First-principles data

HSE06 hybrid DFT predicts that RaU(PO4)2 in C2/c has a calculated E<sub>gap</sub> of 3.4 eV.